Within DFT-r2SCAN, FeRuP₄ (P2/m, monoclinic) is found to have a mass density of 5.70 g/cm3, an energy relative to competing phases of 22 meV per atom and a crystal binding energy relative to isolated atoms of 4.62 eV per atom.
SrTaO₂N (strontium tantalum oxynitride) (P4/mbm, tetragonal) was studied in DFT-r2SCAN, where its mass density equals 8.05 g/cm3 and its crystal binding energy relative to isolated atoms equals 6.67 eV per atom.
Sr2MnCuP2F (Pmmn) was studied in DFT-r2SCAN, where its mass density equals 4.53 g/cm3, its energy relative to competing phases equals 79 meV per atom, its crystal binding energy relative to isolated atoms equals 4.25 eV per atom and its Fermi-level density of states equals 0.08 per eV per atom.
Within r²SCAN+rVV10, Rb₂SeCl₄ (P4/mmm, tetragonal) is found to have a mass density of 2.90 g/cm3, an energy relative to competing phases of 45 meV per atom and a crystal binding energy relative to isolated atoms of 2.88 eV per atom.
Within DFT-PBEsol, B3 aluminum phosphide (ε_biax = -1.5% in the (001) plane) is found to have a mass density of 2.389 g/cm3, a mean nearest-neighbour distance of 2.357 Å, a minimum first-shell distance around P of 2.357 Å, a first-shell P bond distance (max.) of 2.357 Å and a lattice strain perpendicular to the (001) planes of 1.520 %. In the lab, unstrained AlP (zincblende, F-43m) shows a density of 2.38 g/cm³.
NaLiOs₂O₆ (R32, rhombohedral) was studied in DFT-r2SCAN, where its mass density equals 7.35 g/cm3, its energy relative to competing phases equals 59 meV per atom and its crystal binding energy relative to isolated atoms equals 5.02 eV per atom.
Within DFT-PBEsol, NaCl-type lutetium monosulfide (ε_biax = +1.5% in the (001) plane) is found to have a mass density of 8.956 g/cm3, a mean nearest-neighbour distance of 2.646 Å, a minimum first-shell distance around Lu of 2.646 Å, a first-shell Lu bond distance (max.) of 2.693 Å and a lattice strain perpendicular to the (001) planes of -0.296 %.
Within DFT-PBEsol, ZrMoGe2 (R-3m) is found to have a mass density of 7.691 g/cm3, a mean nearest-neighbour distance of 2.585 Å, a unit cell dimension a of 3.710 Å, a c-axis length of 18.06 Å and an average distance from the Mo site to its 6 nearest neighbors of 2.550 Å.
Fe₃AlO₆ (R32, rhombohedral) was studied in PBE+U, where its mass density equals 4.80 g/cm3.
Pd3S (Cmcm) was studied in r²SCAN+rVV10, where its mass density equals 9.43 g/cm3, its energy relative to competing phases equals 2 meV per atom, its crystal binding energy relative to isolated atoms equals 4.37 eV per atom and its Fermi-level density of states equals 0.25 per eV per atom. Experiment gives Pd3S (orthorhombic high-temperature phase, Ama2) a density of 9.58 g/cm³ (quenched, direct density measurement).
LuAuO₂ (R3̄m, rhombohedral) was studied in DFT-r2SCAN, where its mass density equals 10.64 g/cm3 and its energy relative to competing phases equals 56 meV per atom.
Within r²SCAN+U+rVV10, LiNiWCl₆ (P222₁, orthorhombic) is found to have a mass density of 3.83 g/cm3.
Tl₂Cu₈S₇ (I4̄m2, tetragonal) was studied in r²SCAN+rVV10, where its mass density equals 6.35 g/cm3, its energy relative to competing phases equals 2 meV per atom, its crystal binding energy relative to isolated atoms equals 3.81 eV per atom and its Fermi-level density of states equals 0.62 per eV per atom.
BaAcAl6H (Pm) was studied in DFT-r2SCAN, where its mass density equals 4.36 g/cm3, its crystal binding energy relative to isolated atoms equals 3.63 eV per atom and its Fermi-level density of states equals 0.197 per eV per atom.
LaAsS (Pnma, orthorhombic) was studied in r²SCAN+rVV10, where its mass density equals 5.73 g/cm3, its energy relative to competing phases equals -101 meV per atom, its crystal binding energy relative to isolated atoms equals 5.38 eV per atom and its Fermi-level density of states equals 0.00 per eV per atom.
Lu3Ni3Pb4 (I-43d) was studied in DFT-r2SCAN, where its mass density equals 11.71 g/cm3, its energy relative to competing phases equals 81 meV per atom, its crystal binding energy relative to isolated atoms equals 4.13 eV per atom and its Fermi-level density of states equals 0.84 per eV per atom.
Within DFT-PBE, Li₃MnAs₂ (Ibam, orthorhombic) is found to have a mass density of 3.50 g/cm3, an energy relative to competing phases of 53 meV per atom, a crystal binding energy relative to isolated atoms of 2.96 eV per atom and a Fermi-level density of states of 0.23 per eV per atom.
Ca₃La(BO₃)₃ (Amm2, orthorhombic) was studied in DFT-r2SCAN, where its mass density equals 3.55 g/cm3 and its crystal binding energy relative to isolated atoms equals 6.56 eV per atom.
Within DFT-PBE, La3Ti4O12 (Pm) is found to have a mass density of 5.54 g/cm3, an energy relative to competing phases of 24 meV per atom, a crystal binding energy relative to isolated atoms of 7.00 eV per atom and a Fermi-level density of states of 0.28 per eV per atom.
Within r²SCAN+rVV10, Rb2ZnF4 (Pbam) is found to have a mass density of 4.38 g/cm3, an energy relative to competing phases of 97 meV per atom and a crystal binding energy relative to isolated atoms of 3.79 eV per atom.
La₅As₂Te (I4/mcm, tetragonal) was studied in DFT-PBE, where its mass density equals 6.76 g/cm3, its crystal binding energy relative to isolated atoms equals 4.81 eV per atom and its Fermi-level density of states equals 1.24 per eV per atom.
RhPtRuAl₃ (P4mm, tetragonal) was studied in DFT-PBEsol, where its mass density equals 9.863 g/cm3, its mean nearest-neighbour distance equals 2.562 Å, its unit cell dimension a equals 3.025 Å, its c-axis length equals 8.830 Å and its average distance from the Ru site to its 8 nearest neighbors equals 2.549 Å.
Within DFT-r2SCAN, TlCuTiTe₃ (P2₁/m, monoclinic) is found to have a mass density of 6.93 g/cm3 and a crystal binding energy relative to isolated atoms of 3.47 eV per atom.
LiSrN₃ (C2/m, monoclinic) was studied in DFT-PBE, where its mass density equals 3.38 g/cm3, its energy relative to competing phases equals 30 meV per atom, its crystal binding energy relative to isolated atoms equals 4.17 eV per atom and its Fermi-level density of states equals 0.51 per eV per atom.